Calculated properties

PET-OMat-S+D3(BJ) (machine-learned potential) predicts that SrCsP (P4/nmm, no. 129) has a cell volume (Z = 2) of 226.8 Å³.
PBEsol gives Al2InP3 (Cc, no. 9) a conventional cell volume of 526.2 Å³ and a number of atoms in the cell of 24.
r²SCAN predicts that BaIn2Te4 (I422) has a unit-cell volume (Z = 2) of 540.5 Å³.
LDA predicts that GaPdMg (P-6m2, no. 187) has a conventional cell volume (3 atoms) of 47.16 Å³.
LDA predicts that CoAsO4 (C2/m, no. 12) has a volume of the unit cell (12 atoms) of 117.9 Å³.
r²SCAN predicts that LaIr2Ge2 (P4/nmm) has a unit cell volume (Z = 2) of 187.0 Å³ and a volume per atom of 18.70 Å³.
PBE+D3 gives Al3P2As (Imm2, no. 44) a unit cell volume of 255.9 Å³, a number of formula units Z of 2 and a volume per atom of 21.32 Å³.
MACE-MPA-0 (machine-learned potential) gives Ni2Ca2O5 (P4/mmm, no. 123) a cell volume V (Z = 1) of 106.9 Å³.
rev-vdW-DF2 gives TaAlO4 (P-4m2, no. 115) a volume of the conventional unit cell of 59.56 Å³ and a number of formula units Z of 1.
PBE gives WBi2Br2 (I4/mmm, no. 139) a conventional cell volume (Z = 4) of 779.4 Å³.
r²SCAN gives PdNiTe (P4/nmm, no. 129) a conventional cell volume (6 atoms) of 101.4 Å³.
LDA gives CsCl-type PdLu a unit cell volume of 37.66 Å³ and a number of atoms in the cell of 2.
r2SCAN+SOC gives YB2 (Cmcm, no. 63) a conventional cell volume (12 atoms) of 168.2 Å³ and a volume per atom of 14.02 Å³.
MACE-MPA-0 (machine-learned potential) gives Bi2Sb2Se3Te3 (C2/m, no. 12) a conventional cell volume of 655.9 Å³, a number of formula units Z of 2 and a volume per atom of 32.79 Å³.
r²SCAN gives AlK3P2 (Ibam, no. 72) a unit-cell volume of 693.4 Å³ and a number of atoms in the cell of 24.
r²SCAN gives ZnSn2MgTe4 (C2/m, no. 12) a unit cell volume (16 atoms) of 458.2 Å³.
r2SCAN+D4 predicts that tetradymite-type Sb2Te2Se (R-3m, no. 166) has a conventional cell volume (hexagonal axes, Z = 3) of 469.5 Å³.
r²SCAN gives WO2 (Pa-3, no. 205) a unit cell volume (Z = 4) of 122.7 Å³.
r²SCAN gives Rb2Sn2O3 (R-3m) a cell volume V (hexagonal axes, Z = 3) of 489.9 Å³.
r²SCAN gives CuMgCa (Cmcm, no. 63) a conventional cell volume (Z = 4) of 273.5 Å³ and a volume per atom of 22.79 Å³.
HSE06 predicts that Zn2MgSSe2 (P3m1, no. 156) has a volume of the unit cell (6 atoms) of 138.1 Å³ and a volume per atom of 23.01 Å³.
r²SCAN gives GaFe4Ti3 (P4/mmm, no. 123) a volume of the unit cell (8 atoms) of 107.5 Å³ and a volume per atom of 13.44 Å³.
HSE06 predicts that Sn2Pt3S2 (R-3m, no. 166) has a conventional cell volume (hexagonal axes, 21 atoms) of 427.4 Å³.
vdW-DF predicts that CdAs2O6 (P-31m, no. 162) has a cell volume of 110.6 Å³ and a number of formula units Z of 1.